{"compound": "Hf2TaNbN4", "space_group": "P3m1", "method": "MACE-MPA-0 (machine-learned potential)", "unit cell volume [Å³]": 89.33, "number of atoms in the cell": 8}
{"compound": "alpha-quartz GeO2", "method": "DFT-HSE06", "unit cell volume [Å³]": 126.7, "number of formula units Z": 3}
{"compound": "PdIrSi", "space_group": "P-62m", "method": "DFT-r2SCAN", "unit cell volume (Z = 3) [Å³]": 127.3}
{"compound": "Zn4S3Te", "space_group": "P3m1", "method": "PET-MAD-S 1.6 (machine-learned potential)", "unit cell volume (8 atoms) [Å³]": 173.7, "volume per atom [Å³]": 21.71}
{"compound": "Ga4PAs2Sb", "space_group": "Pmm2", "method": "PET-OMAD-S (machine-learned potential)", "unit cell volume [Å³]": 186.3, "number of atoms in the cell": 8}
{"compound": "Mg4ZnS3Se2", "space_group": "Cm", "method": "DFT-HSE06", "unit cell volume [Å³]": 469.8, "number of formula units Z": 2}
{"compound": "EuMnAlIn2", "space_group": "P4/mmm", "method": "optB86b-vdW+U", "unit cell volume [Å³]": 116.9, "number of atoms in the cell": 5, "volume per atom [Å³]": 23.38}
{"compound": "N2S3O", "space_group": "Cc", "method": "r2SCAN+D4", "unit cell volume (Z = 4) [Å³]": 442.6, "volume per atom [Å³]": 18.44}
{"compound": "GaBi2", "space_group": "I4/mmm", "method": "DFT-PBEsol", "unit cell volume (6 atoms) [Å³]": 158.8}
{"compound": "AgCuGa2Se4", "space_group": "I-4", "method": "B3LYP", "unit cell volume (16 atoms) [Å³]": 398.1, "volume per atom [Å³]": 24.88}
{"compound": "SrFeAl2", "space_group": "Cmcm", "method": "MACE-MPA-0 (machine-learned potential)", "remark": "not the ground state", "unit cell volume [Å³]": 339.8, "number of atoms in the cell": 16}
{"compound": "YbBiO4", "space_group": "I41/amd", "method": "DFT-HSE06", "unit cell volume (Z = 4) [Å³]": 355.0, "volume per atom [Å³]": 14.79}
{"compound": "CsRbSn2Cl6", "space_group": "P4/mmm", "method": "DFT-PBEsol", "unit cell volume [Å³]": 332.2, "number of formula units Z": 1, "volume per atom [Å³]": 33.22}
{"compound": "Ca2OsGaO6", "space_group": "Fm-3m", "method": "MACE-MPA-0 (machine-learned potential)", "remark": "not the ground state", "unit cell volume [Å³]": 477.8, "number of atoms in the cell": 40}
{"compound": "ilmenite AgSbO3", "space_group": "R-3", "method": "LAK", "unit cell volume (hexagonal axes, 30 atoms) [Å³]": 426.7}
{"compound": "hexagonal GaP", "method": "GFN1-xTB (tight binding)", "unit cell volume [Å³]": 90.16, "number of formula units Z": 2}